Formula & Symmetry & Method & Remark & Result \\
\hline
scandium monochloride (ScCl) & No. 166 & DFT (r2SCAN) & - & crystal density 2.80 g/cm3; decomposition energy ΔE_d (compound minus competing phases) 17 meV/atom; cohesive energy (E_coh) 4.34 eV/atom; DOS at the Fermi level 0.62 per eV per atom \\
a-In–Hf–O (26.4 at.% In, 11.3 at.% Hf and 62.3 at.% O) & - & r2SCAN+rVV10 & a learned potential made the glass & mass per unit volume 7.610 g/cm3; elastic modulus (E) 110.347 GPa; mean number of nearest neighbours around a cation 5.749; avg. bond length 2.134 Å; formation energy relative to the pure elements -2.412 eV/atom \\
a-Si–Al–Hf–O–N (15.7 at.% Si, 12.2 at.% Al, 11.4 at.% Hf, 37 at.% O and 23.7 at.% N) & - & r2SCAN+rVV10 & a learned potential made the glass & volumetric mass density 5.29 g/cm3 \\
Li3Ni2TiO6 & No. 5 & r2SCAN+U & - & crystal density 4.44 g/cm3; decomposition energy ΔE_d (compound minus competing phases) 25 meV/atom \\